Sc5Co4Si10 (P4/mbm, tetragonal) by DFT (r2SCAN) => energy above hull 11 meV/atom, cohesive energy 5.21 eV/atom, states at Fermi level 0.44 per eV per atom, unenhanced Sommerfeld coefficient 19.6 mJ/(mol K²), density 4.41 g/cm³
YMgPd4In2 (R-3m, rhombohedral) by DFT (r2SCAN) => energy above hull 18 meV/atom, cohesive energy 4.15 eV/atom, states at Fermi level 0.32 per eV per atom, unenhanced Sommerfeld coefficient 5.92 mJ/(mol K²), density 8.88 g/cm³